Tc-doped Ni at 600 K was studied in r2SCAN, where its free energy change per solute atom on segregation from the bulk to grain boundaries equals -0.197 eV, its E_seg at the most stable site equals -0.314 eV and its misfit volume ΔV equals 4.16 Å^3.
Within r2SCAN, Sb-doped Ag at 800 K is found to have a free energy change per solute atom on segregation from the bulk to grain boundaries of -0.148 eV, an E_seg at the most stable site of -0.431 eV and a misfit volume ΔV of 8.05 Å^3.